First-principles data

According to HSE06, Hf2N in Pnnm has a computed band gap of 0.00 eV. At the HSE06 level, K2LiTmCl6 in P21/c (remark: 4f levels left out) shows a computed band gap of 6.99 eV. At the HSE06 level, C18H22Br4Hg2S2 in P-1 shows a computed band gap of 3.91 eV. At the HSE06 level, C$_{12}$H$_{10}$N$_{2}$S$_{2}$Sn in P$\bar{1}$ shows a computed band gap of 2.74 eV. At the HSE06 level, ordered Hf$_{0.9375}$Ti$_{0.0625}$O$_{2}$ in Cm shows a computed band gap of 4.22 eV. According to HSE06, KAlSbH in R3m has a computed band gap of 2.39 eV. According to HSE06, Y$_{4}$Ge$_{5}$Si$_{2}$ in P2/m has a computed band gap of 0.00 eV. At the HISS level, ordered Al$_{0.25}$In$_{0.75}$P$_{0.5}$As$_{0.25}$Sb$_{0.25}$ in P1 (under uniaxial strain of +2% in the [010] direction) shows a computed band gap of 1.55 eV. According to PBEsol, Sc$_{2}$PbTiO$_{6}$ in R3 has a computed band gap of 2.51 eV. According to r2SCAN, MnRhAl$_{2}$ in P4/mmm has a computed band gap of 0.00 eV. At the r²SCAN+rVV10 level, Cs$_{2}$CaGeCl$_{6}$ in Fm$\bar{3}$m shows a computed band gap of 4.08 eV. According to HSE06, PrAsTe in Pnma (remark: 4f levels left out) has a computed band gap of 0.44 eV. At the HSE06 level, RuMo2S4 in P-1 shows a computed band gap of 1.07 eV. According to LDA+SOC, HfNb$_{9}$ in P4/mmm has a computed band gap of 0.00 eV. At the HSE06 level, Tl$_{2}$AuSn$_{3}$S$_{8}$ in R3m shows a computed band gap of 0.00 eV. According to HSE06, Cu2NiGeSe4 in C2 has a computed band gap of 0.77 eV. At the r2SCAN level, TlHSeO$_{3}$ in P$\bar{1}$ shows a computed band gap of 3.47 eV. According to SOGGA, ordered Ba$_{0.5}$Sr$_{0.5}$AgGa$_{3}$ in Amm2 has a computed band gap of 0.00 eV. According to PBEsol, Ga$_{2}$AlP$_{2}$As in P$\bar{3}$m1 has a computed band gap of 0.00 eV. According to r²SCANh, half-Heusler TiPtSn has a computed band gap of 1.48 eV. At the HSE06 level, C$_{9}$H$_{12}$O$_{4}$ in P1 shows a computed band gap of 4.55 eV. According to SG4, magnesium monosulfide in R3m has a computed band gap of 3.33 eV. According to r2SCAN, La$_{4}$CoAu in C2/c has a computed band gap of 0.00 eV. At the r2SCAN level, Ni$_{2}$SbTe$_{3}$ in C2/m shows a computed band gap of 0.00 eV.